crystal & space group & functional & result \\
\hline
tetragonal SnZn₂GeN₄ & I-4, #82 & r2SCAN & root-mean-square displacement of zinc along the c axis at 298 K 0.075 Å; u_rms of Zn perpendicular to c at 298 K 0.072 Å; root-mean-square displacement of tin along the c axis at 298 K 0.059 Å; u_rms of Sn perpendicular to c at 298 K 0.061 Å; root-mean-square displacement of germanium along the c axis at 298 K 0.056 Å; u_rms of Ge perpendicular to c at 298 K 0.058 Å \\
orthorhombic NiK₂P₂ & Cmcm, #63 & r2SCAN & square root of the a-axis mean-square displacement of P at 298 K 0.117 Å; √⟨u_b²⟩ of P at 298 K 0.131 Å; root-mean-square displacement of phosphorus along the c axis at 298 K 0.116 Å \\
monoclinic YCN₂F & P2₁/m, #11 & r2SCAN & square root of the a-axis mean-square displacement of N at 298 K 0.070 Å; √⟨u_b²⟩ of N at 298 K 0.093 Å; root-mean-square displacement of nitrogen along the c axis at 298 K 0.099 Å; square root of the a-axis mean-square displacement of F at 298 K 0.096 Å; √⟨u_b²⟩ of F at 298 K 0.092 Å; root-mean-square displacement of fluorine along the c axis at 298 K 0.085 Å \\
orthorhombic Ta₃SiC & Cmcm, #63 & r2SCAN & square root of the a-axis mean-square displacement of C at 298 K 0.060 Å; √⟨u_b²⟩ of C at 298 K 0.060 Å; root-mean-square displacement of carbon along the c axis at 298 K 0.059 Å \\
rhombohedral tantalum disulfide & R-3m, #166 & r2SCAN+rVV10 & root-mean-square displacement of tantalum along the c axis at 298 K 0.090 Å; u_rms of Ta perpendicular to c at 298 K 0.070 Å; root-mean-square displacement of sulfur along the c axis at 298 K 0.084 Å; u_rms of S perpendicular to c at 298 K 0.074 Å \\
Ca3SbP & Pmmn & r2SCAN+rVV10 & square root of the a-axis mean-square displacement of Ca at 298 K 0.106 Å; √⟨u_b²⟩ of Ca at 298 K 0.143 Å; root-mean-square displacement of calcium along the c axis at 298 K 0.108 Å; square root of the a-axis mean-square displacement of Sb at 298 K 0.086 Å; √⟨u_b²⟩ of Sb at 298 K 0.124 Å; root-mean-square displacement of antimony along the c axis at 298 K 0.106 Å \\
orthorhombic VZnO₃ & Cmcm, #63 & r2SCAN+U & square root of the a-axis mean-square displacement of O at 298 K 0.113 Å; √⟨u_b²⟩ of O at 298 K 0.101 Å; root-mean-square displacement of oxygen along the c axis at 298 K 0.113 Å \\
tetragonal Ni₂MgLa₂ & P4/mbm, #127 & r2SCAN & root-mean-square displacement of lanthanum along the c axis at 298 K 0.106 Å; u_rms of La perpendicular to c at 298 K 0.111 Å; root-mean-square displacement of magnesium along the c axis at 298 K 0.127 Å; u_rms of Mg perpendicular to c at 298 K 0.123 Å; root-mean-square displacement of nickel along the c axis at 298 K 0.132 Å; u_rms of Ni perpendicular to c at 298 K 0.154 Å \\
rhombohedral IrSrBa₃O₆ & R-3c, #167 & r2SCAN & root-mean-square displacement of oxygen along the c axis at 298 K 0.084 Å; u_rms of O perpendicular to c at 298 K 0.092 Å \\
tetragonal GaMg₂AgTe₄ & I-42m, #121 & r2SCAN+rVV10 & root-mean-square displacement of silver along the c axis at 298 K 0.184 Å; u_rms of Ag perpendicular to c at 298 K 0.169 Å; root-mean-square displacement of magnesium along the c axis at 298 K 0.141 Å; u_rms of Mg perpendicular to c at 298 K 0.142 Å; root-mean-square displacement of gallium along the c axis at 298 K 0.122 Å; u_rms of Ga perpendicular to c at 298 K 0.125 Å \\
monoclinic Cu₃RbS₂ & C2/m, #12 & r2SCAN & square root of the a-axis mean-square displacement of S at 298 K 0.102 Å; √⟨u_b²⟩ of S at 298 K 0.118 Å; root-mean-square displacement of sulfur along the c axis at 298 K 0.121 Å \\
monoclinic yttrium oxysulfate & C2/c, #15 & r2SCAN & square root of the a-axis mean-square displacement of O at 298 K 0.095 Å; √⟨u_b²⟩ of O at 298 K 0.087 Å; root-mean-square displacement of oxygen along the c axis at 298 K 0.086 Å \\
orthorhombic ZnCa₂P₂ & Cmc2₁, #36 & r2SCAN & square root of the a-axis mean-square displacement of Ca at 298 K 0.092 Å; √⟨u_b²⟩ of Ca at 298 K 0.100 Å; root-mean-square displacement of calcium along the c axis at 298 K 0.103 Å; square root of the a-axis mean-square displacement of Zn at 298 K 0.085 Å; √⟨u_b²⟩ of Zn at 298 K 0.104 Å; root-mean-square displacement of zinc along the c axis at 298 K 0.111 Å \\
tetragonal Ni₄Y₃B₄C₃ & I4/mmm, #139 & r2SCAN & root-mean-square displacement of carbon along the c axis at 298 K 0.069 Å; u_rms of C perpendicular to c at 298 K 0.070 Å \\
rhombohedral HgK₄As₂ & R-3m, #166 & r2SCAN+rVV10 & root-mean-square displacement of potassium along the c axis at 298 K 0.197 Å; u_rms of K perpendicular to c at 298 K 0.166 Å; root-mean-square displacement of mercury along the c axis at 298 K 0.134 Å; u_rms of Hg perpendicular to c at 298 K 0.155 Å; root-mean-square displacement of arsenic along the c axis at 298 K 0.135 Å; u_rms of As perpendicular to c at 298 K 0.157 Å \\
MnPS3 & P-31m & r2SCAN+rVV10 & root-mean-square displacement of manganese along the c axis at 298 K 0.149 Å; u_rms of Mn perpendicular to c at 298 K 0.108 Å; root-mean-square displacement of phosphorus along the c axis at 298 K 0.112 Å; u_rms of P perpendicular to c at 298 K 0.086 Å; root-mean-square displacement of sulfur along the c axis at 298 K 0.124 Å; u_rms of S perpendicular to c at 298 K 0.099 Å \\
monoclinic cobalt metaphosphate & C2/c, #15 & r2SCAN+U & square root of the a-axis mean-square displacement of Co at 298 K 0.083 Å; √⟨u_b²⟩ of Co at 298 K 0.077 Å; root-mean-square displacement of cobalt along the c axis at 298 K 0.084 Å; square root of the a-axis mean-square displacement of P at 298 K 0.078 Å; √⟨u_b²⟩ of P at 298 K 0.073 Å; root-mean-square displacement of phosphorus along the c axis at 298 K 0.083 Å \\
monoclinic lithium metaplumbate & C2/c, #15 & r2SCAN & square root of the a-axis mean-square displacement of O at 298 K 0.108 Å; √⟨u_b²⟩ of O at 298 K 0.099 Å; root-mean-square displacement of oxygen along the c axis at 298 K 0.109 Å \\
Na2Cu3Ge4O12 & P-1 & r2SCAN & square root of the a-axis mean-square displacement of Ge at 298 K 0.075 Å; √⟨u_b²⟩ of Ge at 298 K 0.086 Å; root-mean-square displacement of germanium along the c axis at 298 K 0.079 Å; square root of the a-axis mean-square displacement of O at 298 K 0.100 Å; √⟨u_b²⟩ of O at 298 K 0.110 Å; root-mean-square displacement of oxygen along the c axis at 298 K 0.103 Å \\
rhombohedral Cr₃AlMn₂Se₈ & R-3m, #166 & r2SCAN & root-mean-square displacement of selenium along the c axis at 298 K 0.086 Å; u_rms of Se perpendicular to c at 298 K 0.088 Å \\
orthorhombic RhScZnO₄ & Imma, #74 & r2SCAN & square root of the a-axis mean-square displacement of Zn at 298 K 0.070 Å; √⟨u_b²⟩ of Zn at 298 K 0.082 Å; root-mean-square displacement of zinc along the c axis at 298 K 0.079 Å; square root of the a-axis mean-square displacement of Sc at 298 K 0.076 Å; √⟨u_b²⟩ of Sc at 298 K 0.063 Å; root-mean-square displacement of scandium along the c axis at 298 K 0.076 Å \\
monoclinic potassium cobalt formate & C2/c, #15 & r2SCAN+U & square root of the a-axis mean-square displacement of K at 298 K 0.140 Å; √⟨u_b²⟩ of K at 298 K 0.123 Å; root-mean-square displacement of potassium along the c axis at 298 K 0.153 Å; square root of the a-axis mean-square displacement of Co at 298 K 0.108 Å; √⟨u_b²⟩ of Co at 298 K 0.103 Å; root-mean-square displacement of cobalt along the c axis at 298 K 0.112 Å \\
tetragonal Ni₂LaAs₂ & P4/nmm, #129 & r2SCAN & root-mean-square displacement of lanthanum along the c axis at 298 K 0.078 Å; u_rms of La perpendicular to c at 298 K 0.074 Å; root-mean-square displacement of nickel along the c axis at 298 K 0.082 Å; u_rms of Ni perpendicular to c at 298 K 0.115 Å; root-mean-square displacement of arsenic along the c axis at 298 K 0.076 Å; u_rms of As perpendicular to c at 298 K 0.080 Å \\
rhombohedral cesium chlorate & R3m, #160 & r2SCAN & root-mean-square displacement of cesium along the c axis at 298 K 0.170 Å; u_rms of Cs perpendicular to c at 298 K 0.150 Å; root-mean-square displacement of chlorine along the c axis at 298 K 0.142 Å; u_rms of Cl perpendicular to c at 298 K 0.145 Å; root-mean-square displacement of oxygen along the c axis at 298 K 0.200 Å; u_rms of O perpendicular to c at 298 K 0.167 Å \\
orthorhombic AlAuCa & Pnma, #62 & r2SCAN & square root of the a-axis mean-square displacement of Al at 298 K 0.103 Å; √⟨u_b²⟩ of Al at 298 K 0.097 Å; root-mean-square displacement of aluminum along the c axis at 298 K 0.094 Å \\
orthorhombic Bi₂MgBa₂ & Cmc2₁, #36 & r2SCAN+rVV10 & square root of the a-axis mean-square displacement of Ba at 298 K 0.115 Å; √⟨u_b²⟩ of Ba at 298 K 0.129 Å; root-mean-square displacement of barium along the c axis at 298 K 0.138 Å; square root of the a-axis mean-square displacement of Mg at 298 K 0.113 Å; √⟨u_b²⟩ of Mg at 298 K 0.129 Å; root-mean-square displacement of magnesium along the c axis at 298 K 0.141 Å \\
tetragonal AlInCu₂Se₄ & I-42m, #121 & r2SCAN & root-mean-square displacement of selenium along the c axis at 298 K 0.097 Å; u_rms of Se perpendicular to c at 298 K 0.102 Å \\
FeTa2S6 & Cm & r2SCAN+rVV10 & square root of the a-axis mean-square displacement of S at 298 K 0.078 Å; √⟨u_b²⟩ of S at 298 K 0.079 Å; root-mean-square displacement of sulfur along the c axis at 298 K 0.092 Å \\
RbPrTe4 & P4/nbm & r2SCAN+rVV10 & root-mean-square displacement of rubidium along the c axis at 298 K 0.135 Å; u_rms of Rb perpendicular to c at 298 K 0.167 Å; root-mean-square displacement of praseodymium along the c axis at 298 K 0.131 Å; u_rms of Pr perpendicular to c at 298 K 0.103 Å; root-mean-square displacement of tellurium along the c axis at 298 K 0.137 Å; u_rms of Te perpendicular to c at 298 K 0.116 Å \\
rhombohedral IrY₆O₁₂ & R-3, #148 & r2SCAN & root-mean-square displacement of yttrium along the c axis at 298 K 0.065 Å; u_rms of Y perpendicular to c at 298 K 0.067 Å; root-mean-square displacement of iridium along the c axis at 298 K 0.052 Å; u_rms of Ir perpendicular to c at 298 K 0.053 Å; root-mean-square displacement of oxygen along the c axis at 298 K 0.076 Å; u_rms of O perpendicular to c at 298 K 0.080 Å \\
BaSr2TiO5 & Immm & r2SCAN & square root of the a-axis mean-square displacement of Ti at 298 K 0.060 Å; √⟨u_b²⟩ of Ti at 298 K 0.078 Å; root-mean-square displacement of titanium along the c axis at 298 K 0.067 Å; square root of the a-axis mean-square displacement of O at 298 K 0.092 Å; √⟨u_b²⟩ of O at 298 K 0.090 Å; root-mean-square displacement of oxygen along the c axis at 298 K 0.084 Å \\
monoclinic FeSeS & P2₁/c, #14 & r2SCAN & square root of the a-axis mean-square displacement of Fe at 298 K 0.054 Å; √⟨u_b²⟩ of Fe at 298 K 0.052 Å; root-mean-square displacement of iron along the c axis at 298 K 0.054 Å; square root of the a-axis mean-square displacement of Se at 298 K 0.057 Å; √⟨u_b²⟩ of Se at 298 K 0.055 Å; root-mean-square displacement of selenium along the c axis at 298 K 0.057 Å \\